Calculated properties

MnP-type PdGe (Pnma) was studied in r²SCAN, where its volume of the conventional unit cell (8 atoms) equals 129.1 Å³. CuNb3O8 (P21/c) was studied in MS2, where its unit-cell volume equals 553.0 Å³ and its number of atoms in the cell equals 48.